{"formula": "CuZn6Be6InS14", "sg": "R3", "xc": "r2SCANh", "calculated SOC-corrected band gap [eV]": 2.76, "theoretical density [g/cc]": 3.63, "energy relative to competing phases [meV atom⁻¹]": 60}
{"formula": "Be2Ca3Si3", "sg": "No. 63", "xc": "DFT-PBEsol", "magnetization M [μB per atom]": 0.00}
{"formula": "Y2AgAu4Ga3", "sg": "P-4m2", "xc": "DFT-r2SCAN", "yttrium 4d density of states at the Fermi energy per eV per yttrium atom": 0.88, "silver 4d density of states at the Fermi energy per eV per silver atom": 0.074, "gold 5d density of states at the Fermi energy per eV per gold atom": 0.11, "gallium 4s density of states at the Fermi energy per eV per gallium atom": 0.051, "gallium 4p density of states at the Fermi energy per eV per gallium atom": 0.56}
{"formula": "NbHf2B6", "sg": "No. 191", "xc": "r2SCAN-L", "density of states N(E) averaged over approximately EF ± 0.2 eV [states/eV per atom]": 0.215}
{"formula": "Ti2Mn3Ge", "sg": "P63/mmc", "xc": "DFT-r2SCAN", "Re(ε) at 633 nm": -0.16, "imaginary relative permittivity (2nk) at 633 nm": 24}
{"formula": "SiC(100) (F-43m)/cubic SiC2N4(100) heterojunction", "xc": "r2SCAN+rVV10 with HSE06 band edges", "valence band lineup (SiC measured from SiC2N4) [eV]": 1.49, "conduction band lineup (SiC measured from SiC2N4) [eV]": -1.85}
{"formula": "AlMoGe", "sg": "No. 153", "xc": "DFT-r2SCAN", "Mo 4d electron count per atom (filled states)": 5.6, "centre of gravity of the occupied Mo 4d states with respect to the Fermi energy [eV]": -2.31, "Al 3p electron count per atom (filled states)": 2.0, "centre of gravity of the occupied Al 3p states with respect to the Fermi energy [eV]": -4.21, "Ge 4s electron count per atom (filled states)": 1.2, "centre of gravity of the occupied Ge 4s states with respect to the Fermi energy [eV]": -9.00}
{"formula": "CrAlGa2O6", "sg": "No. 146", "xc": "r2SCAN+U", "electron effective mass [m_0]": 3.50}
{"formula": "Nb2SrRbO6", "sg": "No. 123", "xc": "r2SCAN+rVV10", "shear modulus [GPa]": 114, "Young's modulus [GPa]": 286}
{"formula": "CuRhIr2", "sg": "No. 99", "xc": "DFT-r2SCAN", "density of states N(E) averaged over approximately EF ± 0.2 eV [states/eV per atom]": 0.694, "mean Fermi velocity ⟨vF⟩ [10⁵ m/s]": 4.996, "direction-averaged Drude plasma frequency [eV]": 6.405, "free-carrier plasma energy in the ab plane [eV]": 6.688, "ωp ∥ c [eV]": 5.797, "orientationally averaged ρλ figure of merit [10⁻¹⁶ Ω m²]": 7.097}
{"formula": "CsCl-type cobalt monosilicide", "case": "Ta atom occupying a Co lattice site, 1 in 16", "xc": "DFT-r2SCAN", "remark": "doubtful", "ΔE_sub [eV]": 1.63}
{"formula": "In3Zr2Hf4N3", "sg": "No. 15", "xc": "DFT-r2SCAN", "calculated energy gap [eV]": 0.00}
{"formula": "MnFe3Ga", "sg": "P21/m", "xc": "DFT-r2SCAN", "DOS(EF) [per eV per atom]": 0.53}
{"formula": "DyLiS2", "sg": "No. 166", "xc": "DFT-r2SCAN", "average phonon frequency of the Li atoms [cm^-1]": 191, "average phonon frequency of the Dy atoms [cm^-1]": 109, "average phonon frequency of the S atoms [cm^-1]": 229}
{"formula": "dihafnium sulfide", "sg": "No. 164", "xc": "DFT-r2SCAN", "mean Bader charge on hafnium atoms [e]": 0.75, "mean Bader charge on sulfur atoms [e]": -1.50}
{"formula": "FeLi5Br8", "sg": "No. 65", "xc": "r2SCAN+U", "hole effective mass along a [m_0]": 2.1, "hole effective mass along the c axis [m_0]": 3.1, "mh* (∥ b) [m_0]": 6.5}